At the r²SCAN level, Sn₅Pb₃Si₂ (Imm2, no. 44) shows a cell volume V of 673.4 Å³, a number of atoms in the cell of 20 and a volume per atom of 33.67 Å³.
At the AM05 level, MnCoPtNi (Pmmm, no. 47) shows a cell volume of 47.16 Å³, a number of atoms in the cell of 4 and a volume per atom of 11.79 Å³.
At the r²SCAN level, Y₄Pb₂SnSi (Amm2, no. 38) shows a volume of the unit cell of 430.2 Å³ and a number of formula units Z of 2.
At the r²SCAN level, NaTa₃BS₄ (Pm, no. 6) shows a volume of the unit cell (Z = 2) of 330.3 Å³.
According to B3LYP, Ca₃TbAlTi₃O₁₂ (Ibca, no. 73) has a volume of the conventional unit cell of 2070 Å³, a number of atoms in the cell of 160 and a volume per atom of 12.94 Å³.
At the HSE06 level, GeSiC (Imm2) shows a cell volume of 170.0 Å³ and a number of formula units Z of 4.
According to PET-OMat-S (machine-learned potential), TaMn₄Al₃ (P4/mmm, no. 123) has a cell volume of 105.7 Å³ and a number of atoms in the cell of 8.
According to PBEsol, CoSi₄ (P4/mmm, no. 123) has a volume of the conventional unit cell (5 atoms) of 69.40 Å³.
At the PBEsol level, Ga₂AlP₃ (I4̄m2, no. 119) shows a volume of the conventional unit cell (12 atoms) of 242.8 Å³.
At the r²SCAN+rVV10 level, AgAuO₃ (Cc, no. 9) shows a unit cell volume (Z = 4) of 252.6 Å³.
At the r²SCAN level, Cd6Te5Se (Cm) shows a volume of the unit cell (24 atoms) of 819.4 Å³.
At the revPBE level, CaZn₂P₂ (P3̄m1, no. 164) shows a unit cell volume (Z = 1) of 99.30 Å³.
According to r²SCAN+rVV10, SrHgTe₂ (I4/mcm, no. 140) has a conventional cell volume (Z = 4) of 491.0 Å³.
At the r²SCAN level, LiPN2 (I-42d) shows a conventional cell volume (16 atoms) of 148.6 Å³.
According to PBEsol, InGa₅Sb₃Bi₂As (Pmm2, no. 25) has a unit cell volume of 353.5 Å³ and a number of formula units Z of 1.
According to LDA, BaCaTe₂ (P4/mmm, no. 123) has a unit cell volume (4 atoms) of 144.7 Å³ and a volume per atom of 36.18 Å³.